Computed values

formula  symmetry  functional  result
Al4Sr3Zn4  I-43m  r2SCAN  unscreened plasma energy of free electrons 4.04 eV; lowest plasmon 11.79 eV; plasmonic quality −ε1/ε2 at 633 nm 0.26; sunlight absorbed by an opaque piece 38 %; daylight through a 10 nm film 22 %; mean interband ε2 from 800 to 2500 nm 37
Cl3F  Cmc21  LDA  mean electron mass 1.65 m_e